Computed values

| crystal | symmetry | functional | remark | result |
|---|---|---|---|---|
| CoLaGe | I4_1md | DFT-r2SCAN | not an altermagnet, but too close in energy to one to be ranked | spin polarisation of a current along its best direction 0.00 %; largest altermagnetic splitting 0.00 eV; mean altermagnetic splitting 0.000 eV |
| nickel tellurite (NiTeO3) | P6_3 | r²SCAN+U | - | spin polarisation of a current along its best direction 0.00 %; largest altermagnetic splitting 0.00 eV; mean altermagnetic splitting 0.000 eV; lead of the best altermagnetic order over the best other -5.0 meV per magnetic atom |